DFT results

Formula & Space group & Case & Functional & Remark & Result \\
\hline
Hf2ON2 & P1 & interstitial Hf, in the growth that favours it most & r2SCAN with HSE06 band edges & further charges may be stable & formation energy in the +4 charge state with the Fermi level at the valence band maximum -2.09 eV; formation energy in the +3 charge state with the Fermi level at the valence band maximum -0.33 eV; formation energy in the +2 charge state with the Fermi level at the valence band maximum 1.78 eV; formation energy in the +1 charge state with the Fermi level at the valence band maximum 4.47 eV; formation energy in the 0 charge state with the Fermi level at the valence band maximum 7.36 eV; formation energy in the -1 charge state with the Fermi level at the valence band maximum 10.53 eV \\
monoclinic Zn$_{2}$Si$_{2}$As$_{3}$P & C2 & Al-for-Zn substitution (AlZn), in the growth environment that most promotes this defect & r2SCAN with HSE06 band edges & - & formation energy in the +1 charge state with the Fermi level at the valence band maximum -0.45 eV; formation energy in the 0 charge state with the Fermi level at the valence band maximum 1.31 eV; formation energy in the -1 charge state with the Fermi level at the valence band maximum 3.33 eV \\
orthorhombic ordered CdSe$_{0.75}$S$_{0.25}$ & Pmn2$_{1}$ & F-for-Se substitution (FSe), Wyckoff position 4b at (0.25, 0.33, 0.12), most favourable chemical potential limit for the defect & r2SCAN+rVV10 with HSE06 band edges & further charges may be stable & formation energy in the +1 charge state with the Fermi level at the valence band maximum -0.21 eV; formation energy in the -1 charge state with the Fermi level at the valence band maximum 3.17 eV \\
alpha-Al$_{2}$O$_{3}$ & R-3c & Sn-for-Al substitution (SnAl), in the growth environment that most promotes this defect & r2SCAN with HSE06 band edges & further charges may be stable & formation energy in the +1 charge state with the Fermi level at the valence band maximum -2.06 eV; formation energy in the 0 charge state with the Fermi level at the valence band maximum 3.90 eV; formation energy in the -1 charge state with the Fermi level at the valence band maximum 9.76 eV \\
diamond cubic Si & - & Co interstitial defect (Co$_{\mathrm{i}}$), in the growth environment that most promotes this defect & r2SCAN with HSE06 band edges & - & formation energy in the +1 charge state with the Fermi level at the valence band maximum 1.91 eV; formation energy in the 0 charge state with the Fermi level at the valence band maximum 2.70 eV; formation energy in the -1 charge state with the Fermi level at the valence band maximum 3.87 eV \\
tetragonal Ag$_{2}$MgSnS$_{4}$ & P-42m & vanadium-for-Sn substitution, in the growth environment that most promotes this defect & r2SCAN with HSE06 band edges & - & formation energy in the +1 charge state with the Fermi level at the valence band maximum 0.02 eV; formation energy in the 0 charge state with the Fermi level at the valence band maximum 0.66 eV; formation energy in the -1 charge state with the Fermi level at the valence band maximum 2.06 eV \\
orthorhombic ordered Sn$_{0.25}$Ge$_{0.75}$O$_{2}$ & Immm & N-for-O substitution (NO), Wyckoff position 4j (0.5, 0, 0.31), chemical potential limit giving the lowest defect formation energy & r2SCAN with HSE06 band edges & - & formation energy in the +1 charge state with the Fermi level at the valence band maximum 2.74 eV; formation energy in the 0 charge state with the Fermi level at the valence band maximum 2.41 eV; formation energy in the -1 charge state with the Fermi level at the valence band maximum 4.69 eV \\
zinc-blende CdTe & - & As-for-Te substitution (AsTe), in the growth environment that most promotes this defect & r2SCAN+rVV10 with HSE06 band edges & further charges may be stable & formation energy in the +1 charge state with the Fermi level at the valence band maximum 1.26 eV; formation energy in the -1 charge state with the Fermi level at the valence band maximum 1.24 eV \\
orthorhombic perovskite YScO$_{3}$ & - & Mn-for-Sc substitution (MnSc), in the growth environment that most promotes this defect & r2SCAN with HSE06 band edges & further charges may be stable & formation energy in the +1 charge state with the Fermi level at the valence band maximum -2.61 eV; formation energy in the -1 charge state with the Fermi level at the valence band maximum 3.64 eV; formation energy in the -2 charge state with the Fermi level at the valence band maximum 10.19 eV \\
rhombohedral Al$_{3}$O$_{3}$N & R-3m & vacancy on the N sublattice (VN), in the growth environment that most promotes this defect & r2SCAN with HSE06 band edges & further charges may be stable & formation energy in the -3 charge state with the Fermi level at the valence band maximum 21.52 eV \\
rhombohedral BiSb$_{3}$Te$_{6}$ & R3m & vacancy on the Te sublattice (VTe), Wyckoff position 3a at (0, 0, 0.91), chemical potentials most favourable to the defect & r2SCAN+rVV10 with HSE06 band edges & further charges may be stable & formation energy in the +2 charge state with the Fermi level at the valence band maximum 0.87 eV; formation energy in the +1 charge state with the Fermi level at the valence band maximum 1.25 eV; formation energy in the 0 charge state with the Fermi level at the valence band maximum 1.46 eV \\
scheelite ZrGeO$_{4}$ & - & Cl-for-O substitution (ClO), in the growth environment that most promotes this defect & r2SCAN with HSE06 band edges & - & formation energy in the -1 charge state with the Fermi level at the valence band maximum 8.96 eV \\
cubic ordered In$_{0.75}$Ga$_{0.25}$P & P-43m & In-on-Ga antisite (InGa), in the growth environment that most promotes this defect & r2SCAN with HSE06 band edges & Its formation energy is below zero at every Fermi level, so either the crystal takes up this defect in bulk, or a competing phase that would limit it isn't listed & formation energy in the 0 charge state with the Fermi level at the valence band maximum -0.14 eV \\
monoclinic ZrSi$_{2}$O$_{6}$ & C2/c & interstitial Si (Si$_{\mathrm{i}}$), in the growth environment that most promotes this defect & r2SCAN with HSE06 band edges & - & formation energy in the +4 charge state with the Fermi level at the valence band maximum -9.79 eV; formation energy in the +2 charge state with the Fermi level at the valence band maximum -4.29 eV; formation energy in the +1 charge state with the Fermi level at the valence band maximum 0.03 eV; formation energy in the 0 charge state with the Fermi level at the valence band maximum 4.77 eV; formation energy in the -1 charge state with the Fermi level at the valence band maximum 10.18 eV \\
baddeleyite-type TiO2 & P21/c & Er on Ti's site, in the growth that favours it most & r2SCAN with HSE06 band edges & - & formation energy in the +1 charge state with the Fermi level at the valence band maximum 2.83 eV; formation energy in the 0 charge state with the Fermi level at the valence band maximum 3.04 eV; formation energy in the -1 charge state with the Fermi level at the valence band maximum 3.46 eV \\
tetragonal AgBiCr$_{2}$O$_{8}$ & I-4 & Pb-for-Bi substitution (PbBi), equilibrated with the crystal's decomposition phases & r2SCAN with HSE06 band edges & By its imaginary polar vibration the perfect crystal would distort at 0 K, and these numbers are for the undistorted form & formation energy in the -1 charge state with the Fermi level at the valence band maximum 1.96 eV \\
orthorhombic MgMoTeO$_{6}$ & P2$_{1}$2$_{1}$2 & H interstitial defect (H$_{\mathrm{i}}$), in the growth environment that most promotes this defect & r2SCAN+rVV10 with HSE06 band edges & - & formation energy in the +1 charge state with the Fermi level at the valence band maximum -1.75 eV; formation energy in the 0 charge state with the Fermi level at the valence band maximum 1.03 eV; formation energy in the -1 charge state with the Fermi level at the valence band maximum 5.22 eV \\
cubic AlP & - & Ti-for-Al substitution (TiAl), in the growth environment that most promotes this defect & r2SCAN with HSE06 band edges & - & formation energy in the +1 charge state with the Fermi level at the valence band maximum 0.69 eV; formation energy in the 0 charge state with the Fermi level at the valence band maximum 2.04 eV; formation energy in the -1 charge state with the Fermi level at the valence band maximum 4.25 eV; formation energy in the -2 charge state with the Fermi level at the valence band maximum 7.50 eV \\
orthorhombic BaZnSnS$_{4}$ & Fdd2 & vacancy on the Ba sublattice (VBa), Wyckoff position 8a at (0, 0, 0.5), chemical potentials most favourable to the defect & r2SCAN+rVV10 with HSE06 band edges & further charges may be stable & formation energy in the +4 charge state with the Fermi level at the valence band maximum 1.28 eV; formation energy in the 0 charge state with the Fermi level at the valence band maximum 2.90 eV; formation energy in the -2 charge state with the Fermi level at the valence band maximum 5.18 eV \\
tetragonal ordered Cd$_{0.5}$Zn$_{0.5}$Se & I-42d & interstitial Cd (Cd$_{\mathrm{i}}$), in the growth environment that most promotes this defect & r2SCAN+rVV10 with HSE06 band edges & further charges may be stable & formation energy in the +2 charge state with the Fermi level at the valence band maximum -0.55 eV; formation energy in the +1 charge state with the Fermi level at the valence band maximum 1.14 eV \\
Cu3SbS4 & Pmn21 & Mg on Cu's site, site 4b at 0.25 0.33 0.5, in the growth that favours it most & r2SCAN with HSE06 band edges & further charges may be stable & formation energy in the +1 charge state with the Fermi level at the valence band maximum 0.38 eV \\
monoclinic ordered SrSe$_{0.2}$S$_{0.8}$ & C2/m & interstitial S (S$_{\mathrm{i}}$), in the growth environment that most promotes this defect & r2SCAN+rVV10 with HSE06 band edges & - & formation energy in the +2 charge state with the Fermi level at the valence band maximum 1.20 eV; formation energy in the +1 charge state with the Fermi level at the valence band maximum 1.43 eV; formation energy in the 0 charge state with the Fermi level at the valence band maximum 1.71 eV; formation energy in the -2 charge state with the Fermi level at the valence band maximum 7.74 eV \\
triclinic Cd$_{2}$B$_{2}$O$_{5}$ & P-1 & C-for-O substitution (CO), Wyckoff position 2i (0.27, 0.7, 0.06), at the chemical potential limit that most favours the defect & r2SCAN with HSE06 band edges & - & formation energy in the +2 charge state with the Fermi level at the valence band maximum 2.07 eV; formation energy in the +1 charge state with the Fermi level at the valence band maximum 3.22 eV; formation energy in the 0 charge state with the Fermi level at the valence band maximum 5.05 eV; formation energy in the -1 charge state with the Fermi level at the valence band maximum 7.74 eV; formation energy in the -2 charge state with the Fermi level at the valence band maximum 11.82 eV \\
YSc3Se6 & P21/m & Mg on Sc's site, site 2e at 0.17 0.25 0.6, in the growth that favours it most & r2SCAN with HSE06 band edges & - & formation energy in the 0 charge state with the Fermi level at the valence band maximum 0.48 eV; formation energy in the -1 charge state with the Fermi level at the valence band maximum 0.50 eV \\
orthorhombic CoSbS$_{3}$ & Pnma & Te-for-Sb substitution (TeSb), in the growth environment that most promotes this defect & r2SCAN with HSE06 band edges & further charges may be stable & formation energy in the +1 charge state with the Fermi level at the valence band maximum 0.24 eV; formation energy in the 0 charge state with the Fermi level at the valence band maximum 0.97 eV; formation energy in the -1 charge state with the Fermi level at the valence band maximum 1.65 eV \\
orthorhombic Hg$_{2}$GeO$_{4}$ & Fddd & La-for-Hg substitution (LaHg), equilibrated with the crystal's decomposition phases & r2SCAN+rVV10 with HSE06 band edges & further charges may be stable & formation energy in the +1 charge state with the Fermi level at the valence band maximum -1.19 eV; formation energy in the 0 charge state with the Fermi level at the valence band maximum 1.05 eV \\
tetragonal Zn$_{2}$SnSe$_{4}$ & I-4 & N-for-Se substitution (NSe), in the growth environment that most promotes this defect & r2SCAN+rVV10 with HSE06 band edges & further charges may be stable & formation energy in the 0 charge state with the Fermi level at the valence band maximum 3.43 eV; formation energy in the -1 charge state with the Fermi level at the valence band maximum 4.12 eV \\
triclinic Cu$_{2}$ZnSnSeS$_{3}$ & P1 & vacancy on the Sn sublattice (VSn), in the growth environment that most promotes this defect & r2SCAN with HSE06 band edges & further charges may be stable & formation energy in the -4 charge state with the Fermi level at the valence band maximum 7.85 eV \\
rhombohedral CdIn$_{4}$As$_{4}$S & R3m & C-for-As substitution (CAs), Wyckoff position 3a at (0, 0, 0.75), chemical potentials most favourable to the defect & r2SCAN+rVV10 with HSE06 band edges & - & formation energy in the 0 charge state with the Fermi level at the valence band maximum 2.43 eV; formation energy in the -1 charge state with the Fermi level at the valence band maximum 2.47 eV \\
rhombohedral Lu$_{3}$ScO$_{6}$ & R-3 & interstitial Lu (Lu$_{\mathrm{i}}$), in the growth environment that most promotes this defect & r2SCAN with HSE06 band edges & - & formation energy in the -3 charge state with the Fermi level at the valence band maximum 23.28 eV \\
tetragonal CuHg$_{2}$BS$_{4}$ & I-4 & Mg-for-Cu substitution (MgCu), in the growth environment that most promotes this defect & r2SCAN with HSE06 band edges & further charges may be stable & formation energy in the +1 charge state with the Fermi level at the valence band maximum -0.25 eV; formation energy in the 0 charge state with the Fermi level at the valence band maximum 0.99 eV \\
rhombohedral KZn₄P₃ & No. 166 & nickel incorporated on the zinc sublattice, Wyckoff position 6c at (0, 0, 0.2), growth conditions giving the defect its lowest formation energy & r2SCAN with HSE06 band edges & - & formation energy in the 0 charge state with the Fermi level at the valence band maximum 1.24 eV; formation energy in the -1 charge state with the Fermi level at the valence band maximum 1.31 eV; formation energy in the -2 charge state with the Fermi level at the valence band maximum 2.14 eV \\